[r2SCAN+rVV10, against HSE06's band edges] ordered Bi₂Se₀.₅S₂.₅ in C2/m, #12, interstitial bromine atom (Brᵢ): acceptor ionization energy = 0.98 eV
[r2SCAN, against HSE06's band edges] Sr₃BaTe₂Se₂ in R3̄m, #166, rubidium replacing strontium (Rb_Sr): acceptor ionization energy = 0.28 eV, deepest defect level measured from the nearest band edge = 0.28 eV, peak position of the acceptor luminescence band = 1.88 eV, defect capture barrier Eb (classical) = 2.47 eV
[r2SCAN, against HSE06's band edges] Al₂GaP₃ in Cc, #9, iron replacing aluminum (Fe_Al): acceptor ionization energy = 1.36 eV, deepest defect level measured from the nearest band edge = 0.93 eV
[r2SCAN, against HSE06's band edges] SrO₃ in Aea2, #41, potassium replacing strontium (K_Sr): acceptor ionization energy = 1.49 eV, deepest defect level measured from the nearest band edge = 1.49 eV
[r2SCAN, against HSE06's band edges] scheelite-type MoBaO₄ in I4₁/a, #88, interstitial zinc atom (Znᵢ): acceptor ionization energy = 4.84 eV, deepest defect level measured from the nearest band edge = 2.14 eV
[r2SCAN+rVV10, against HSE06's band edges] ordered CdSe₀.₇₅S₀.₂₅ in Pmn2₁, #31, nitrogen replacing sulfur (N_S): acceptor ionization energy = 0.44 eV, deepest defect level measured from the nearest band edge = 0.44 eV, defect emission peak energy = 1.16 eV, defect capture barrier Eb (classical) = 2.61 eV
[r2SCAN, against HSE06's band edges] rhombohedral AlBiO₃ in R3c, #161, gallium replacing bismuth (Ga_Bi): acceptor ionization energy = 3.08 eV, deepest defect level measured from the nearest band edge = 1.06 eV
[r2SCAN, against HSE06's band edges] ZnSr₂S₃ in Pnma, #62, silver replacing zinc (Ag_Zn): acceptor ionization energy = 0.87 eV, deepest defect level measured from the nearest band edge = 0.87 eV
[r2SCAN+rVV10, against HSE06's band edges] ordered Cd₀.₈Zn₀.₂Te in R3m, #160, silver replacing zinc (Ag_Zn): acceptor ionization energy = 0.29 eV, deepest defect level measured from the nearest band edge = 0.29 eV
[a hydrogen-like model (on r2SCAN's band mass)] VCsN₂ in Fd3̄m, #227, silicon replacing vanadium (Si_V) (remark: a hydrogen-like estimate): acceptor ionization energy = 0.00 eV, deepest defect level measured from the nearest band edge = 0.00 eV
[r2SCAN, against HSE06's band edges] Cd₄OS₃ in Pmn2₁, #31, silver replacing cadmium (Ag_Cd): acceptor ionization energy = 1.10 eV, deepest defect level measured from the nearest band edge = 0.67 eV